formula	space group	functional	result
Sr-Pt-Zn compound Sr2Pt2Zn3	#12	r²SCAN	strontium electric field gradient (Vzz) -8.23 ×10²¹ V/m²; asymmetry parameter η of the Sr EFG tensor 0.40; Sr quadrupolar coupling constant CQ (absolute value) 60.7 MHz; maximum strontium nuclear quadrupole resonance (NQR) frequency 9.99 MHz
CuSnAs2	I-42d	r²SCAN	arsenic electric field gradient (Vzz) -12.8 ×10²¹ V/m²; asymmetry parameter η of the As EFG tensor 0.61; As quadrupolar coupling constant CQ (absolute value) 96.6 MHz; maximum arsenic nuclear quadrupole resonance (NQR) frequency 51.2 MHz
cesium lanthanum neptunium sulfide Cs4La3NpS8	#166	r2SCAN+rVV10	lanthanum electric field gradient (Vzz) 6.84 ×10²¹ V/m²; asymmetry parameter η of the La EFG tensor 0.14; La quadrupolar coupling constant CQ (absolute value) 34.1 MHz; maximum lanthanum nuclear quadrupole resonance (NQR) frequency 7.29 MHz
Br3 Gd2 H2 I1	#156	r2SCAN+rVV10	iodine electric field gradient (Vzz) 11.5 ×10²¹ V/m²; asymmetry parameter η of the I EFG tensor 0.00; I quadrupolar coupling constant CQ (absolute value) 191 MHz; maximum iodine nuclear quadrupole resonance (NQR) frequency 57.3 MHz